Calculated properties

When CaFe2I6 (C2/m) is calculated with r2SCAN+rVV10, the average of the 6 shortest interatomic distances from the Ca site is 3.082 Å.